Computed values

| Compound | Space group | System | Method | BSE binding energy of the lowest singlet exciton [eV] | First bright exciton energy above S$_1$ [meV] | E(first non-dark singlet) − E(S$_1$) [meV] | Total oscillator strength of the first bright excitonic transition [per nm³] | Oscillator strength of the first bright exciton along its strongest polarization direction [per nm³] | Singlet–triplet energy gap ΔE$_{ST}$ [meV] |
|---|---|---|---|---|---|---|---|---|---|
| CaMgO$_4$ | P2$_1$/c | gap: G0W0 | the Bethe-Salpeter equation (on r²SCAN's bands) | 2.829 | 1837 | 0.000 | 0.26 | 0.8 | 1159.8 |